First-principles data

## TmCuPb (P6_3mc, no. 186)
r2SCAN meta-GGA results
volume-normalised absorption cross-section of a small spherical particle in water over 400–700 nm: 12 μm²/μm³
volume-normalised absorption cross-section of a small spherical particle in water over 700–1350 nm: 2.6 μm²/μm³

## La3Ru2Al3 (C2/m, no. 12)
r2SCAN meta-GGA results
volume-normalised absorption cross-section of a small spherical particle in water over 400–700 nm: 16 μm²/μm³
volume-normalised absorption cross-section of a small spherical particle in water over 700–1350 nm: 5.4 μm²/μm³